{"formula": "LaAuO3", "sg": "Pbcm", "xc": "r²SCAN", "unit cell volume (Z = 4) [Å³]": 302.6, "volume per atom [Å³]": 15.13}
{"formula": "orthorhombic Sc3HfSn8", "sg": "C222", "xc": "r²SCAN", "unit cell volume [Å³]": 555.4, "number of formula units Z": 2}
{"formula": "TaPdGe", "sg": "P-62m", "xc": "DFT-LDA", "unit cell volume (Z = 3) [Å³]": 137.7, "volume per atom [Å³]": 15.30}
{"formula": "orthorhombic InV2O5", "sg": "Cmcm", "xc": "r²SCAN", "unit cell volume (Z = 4) [Å³]": 386.2}
{"formula": "orthorhombic BiAc4O4Br", "sg": "Cmmm", "xc": "r2SCAN+rVV10", "unit cell volume [Å³]": 488.4, "number of formula units Z": 2}
{"formula": "monoclinic Ba2UAs3", "sg": "C2/m", "xc": "r²SCAN", "unit cell volume [Å³]": 771.1, "number of formula units Z": 4}
{"formula": "monoclinic In2GeSiO7", "sg": "Cm", "xc": "GGA-PBEsol", "unit cell volume (Z = 2) [Å³]": 274.5}
{"formula": "tetragonal ZnAl4", "sg": "I4/m", "xc": "r²SCAN", "unit cell volume (10 atoms) [Å³]": 157.6}
{"formula": "rhombohedral RbCa2O6I", "sg": "R-3", "xc": "GGA-PBEsol", "unit cell volume (hexagonal axes, 30 atoms) [Å³]": 468.9}
{"formula": "orthorhombic W3O5Se4", "sg": "Amm2", "xc": "rev-vdW-DF2", "unit cell volume [Å³]": 537.1, "number of formula units Z": 2}
{"formula": "rhombohedral In3Ga2P5", "sg": "R3m", "xc": "PET-OMat-S (machine-learned potential)", "unit cell volume (hexagonal axes) [Å³]": 726.1, "number of formula units Z": 3}
{"formula": "monoclinic Ca2CdAs2", "sg": "Cm", "xc": "r2SCAN+rVV10", "unit cell volume [Å³]": 1233, "number of formula units Z": 10}
{"formula": "monoclinic TiTeH2", "sg": "Cm", "xc": "GGA-PBEsol", "unit cell volume (Z = 2) [Å³]": 93.27, "volume per atom [Å³]": 11.66}
{"formula": "cubic ruthenium diselenide", "xc": "DFT-LDA", "unit cell volume [Å³]": 204.3, "number of formula units Z": 4}
{"formula": "rhombohedral CoPd2Pt4", "sg": "R3m", "xc": "EAM (force field)", "unit cell volume (hexagonal axes, Z = 3) [Å³]": 302.0}
{"formula": "orthorhombic SrMnSbAs", "sg": "Pnma", "xc": "r²SCAN", "unit cell volume [Å³]": 413.4, "number of atoms in the cell": 16}